1. R-3m HgIn(01-12) on Fm-3m Rb2S(111): r2SCAN+rVV10 shortest distance across the interface 2.62 Å, interface dipole barrier 2.56 eV
2. CuMgCl4 in P21/c, monoclinic: HSE06 calculated lowest direct bandgap 2.89 eV
3. Pd2Ge on top of Si(100): r2SCAN with HSE06 band edges n-type Schottky barrier height 0.55 eV, p-type Schottky barrier height 0.57 eV
4. RbBaPuO4 in I4mm, tetragonal: r2SCAN+U magnetic moment per atom 0.00 μ_B/atom
5. tetragonal TiAl3(001)/orthorhombic HfTe5(010): r2SCAN+rVV10 ideal work of separation (W_sep) 1.24 J m⁻², shortest distance across the interface 2.54 Å, contact potential -0.195 eV
6. aluminium selenide (Al2Se3) in P3m1, trigonal: r²SCAN r2SCAN band gap without spin-orbit coupling 1.81 eV; vs lab value: Al2Se3 (defect wurtzite, P63mc): band gap = 3.1 eV (300 K)
7. ErBi2O4Cl in P4/mmm, tetragonal: r2SCAN with spin–orbit coupling intrinsic σ/τ along the a axis at 900 K 0.00018 ×10¹⁸ per Ω m s, intrinsic σ/τ along c at 900 K 0.00010 ×10¹⁸ per Ω m s
8. HfTi2N2 in R-3m, rhombohedral: r²SCAN magnetic moment per atom 0.00 μ_B/atom
9. davidlloydite (Zn3(AsO4)2·4H2O), conduction electrons: r2SCAN with spin–orbit coupling S at carrier concentration 1e+18 cm⁻³ and T = 300 K -384 μV/K, S at carrier concentration 1e+19 cm⁻³ and T = 300 K -196 μV/K, S at carrier concentration 1e+20 cm⁻³ and T = 300 K -60 μV/K
10. Fr2CoMnS4 in Fddd: r2SCAN+rVV10 principal EFG component Vzz at the Mn site -1.07 ×10²¹ V/m², asymmetry parameter η of the Mn EFG tensor 0.34, abs(CQ) for Mn 8.54 MHz, highest ν_NQR(Mn) 2.51 MHz, principal EFG component Vzz at the S site -5.20 ×10²¹ V/m², asymmetry parameter η of the S EFG tensor 0.65
11. Cs2Pb2O3 in I213: r2SCAN+rVV10 maximum phonon frequency 627 1/cm, ωLO,max at Γ 623 1/cm, ⟨ωph⟩ 175 1/cm, Debye temperature from the mean lattice vibrational frequency 336 K, largest gap in the phonon spectrum 180 1/cm, ZPE 32.6 meV atom⁻¹
12. Nb2MnRu in Fm-3m, cubic: r²SCAN interband ε2 at 3 eV 21, interband ε2 at 5 eV 18
13. C10H24AlNO in P-1, triclinic: r2SCAN+rVV10 effective mass mn* for electrons 20° away from [1−11] 1.0 mₑ, effective mass mn* for electrons 22° away from [1−1−1] 1.6 mₑ, effective mass mn* for electrons 9° away from [110] 6.0 mₑ
14. C18H12Cl2N2O4 in P-1, triclinic: r2SCAN+rVV10 me* (3° from [100]) 3.2 mₑ, effective mass mn* for electrons 6° away from [011] 12 mₑ
15. CuGa3As2Te2(114) surface in P-4m2, tetragonal: r²SCAN molecular CO2 adsorption energy (DFT, r2SCAN) -0.20 eV
16. ordered AgGa0.5Al0.5Te2 in I-4, tetragonal: r2SCAN+rVV10 ratio of bulk to shear moduli (K/G) 2.88, speed of longitudinal sound waves 3.58 km s⁻¹, transverse sound velocity 1.74 km s⁻¹, average speed of sound 1.96 km s⁻¹, TD 187 K, κ_min 0.41 W/mK
17. V2CrNiIr2Al2 in P-4m2, tetragonal: r²SCAN V-3d N(EF) per eV per V atom 0.71, Cr-3d N(EF) per eV per Cr atom 0.58, Ni-3d N(EF) per eV per Ni atom 0.91, Ir-5d N(EF) per eV per Ir atom 0.34, Al-3p N(EF) per eV per Al atom 0.12
18. Sr4LaMg5 in P4/mmm, tetragonal: r²SCAN bulk resistivity times mean free path along the axis where the product is largest 29.6 ×10⁻¹⁶ Ω m², transport spin polarization -2 %
19. SmMoO4F in P21/c, monoclinic: HSE06 heat of formation -2.89 eV atom⁻¹
20. CaLaNiSi in R3m, rhombohedral: r2SCAN+rVV10 convex hull distance ΔE_hull 79 meV atom⁻¹, cohesive energy 4.54 eV atom⁻¹, crystallographic density Dx 4.11 g/cm^3
21. ordered Sr0.75Ca0.25O in Cmmm, orthorhombic, 300 K: r²SCAN a-axis phonon thermal conductivity κph 7.0 W/mK, b-axis lattice thermal conductivity 6.3 W/mK, c-axis lattice thermal conductivity 7.4 W/mK
22. LaGa3Al in I4mm: PBEsol calculated E_gap 0.00 eV
23. La2Pd3ZnGe4 in P-4m2, tetragonal: r²SCAN elastic shear modulus 40.6 GPa, E 108 GPa, transverse contraction ratio 0.33, crystallographic density Dx 8.11 g/cm^3, bulk modulus 109 GPa, universal anisotropy index (5G_V/GR + KV/KR − 6) 0.43
24. ordered In0.75Al1.25O3 in Ia-3d, cubic: r²SCAN convex hull distance ΔE_hull 48 meV atom⁻¹, cohesive energy 5.68 eV atom⁻¹, crystallographic density Dx 5.38 g/cm^3